Calculated properties

| formula | space group | system | functional | result |
|---|---|---|---|---|
| AgPdBa2 | P21/m | - | r²SCAN | average interband contribution to Im(ε) in the 800–2500 nm range 13 |
| Tb4Bi3 | I-43d | (211) surface, ending in half a plane of Tb over Tb and Bi | r²SCAN+rVV10 | average surface energy 1.10 J m-2; directionally averaged mean tensile surface stress f 0.4 N/m |
| C8H5F | P21 | - | r²SCAN+rVV10 | minimum C–H interatomic distance 1.07 Å; smallest carbon–carbon separation d_min 1.21 Å; minimum C–F interatomic distance 1.35 Å |
| ZrCoBi | F-43m | electrons | HSE06 + SOC | Seebeck coefficient at room temperature and a carrier concentration of 1e+18 cm⁻³ -640 μV K⁻¹; Seebeck coefficient at room temperature and a carrier concentration of 1e+19 cm⁻³ -442 μV K⁻¹; Seebeck coefficient at room temperature and a carrier concentration of 1e+20 cm⁻³ -246 μV K⁻¹; Seebeck coefficient at room temperature and a carrier concentration of 1e+21 cm⁻³ -81 μV K⁻¹ |
| Sn6InMg | P4/mmm | - | r²SCAN | Sn 5p electron count per atom (filled states) 2.5; normalized first moment of the occupied Sn 5p projected density of states about EF -3.26 eV |
| BeNiLa2I | P-6m2 | - | r²SCAN+rVV10 | net spin magnetic moment including spin–orbit interaction 0.06 μB per formula unit |
| RbCuC2 | P42/mmc | - | SevenNet-0 (machine-learned potential) | elastic tensor component C44 3.91 GPa; Poisson's ratio from the Hill-averaged bulk and shear moduli 0.284 |
| ZrFeI6 | P-31m | - | r²SCAN+U+rVV10 shifted to the HSE06 gap | zero-frequency electronic refractive index 2.36; electronic dielectric constant 5.55; n(589 nm) 2.60; long-wavelength birefringence 0.158; double refraction for 589 nm light 0.246; absorption threshold for vertical transitions at α = 1 μm⁻¹ 2.84 eV |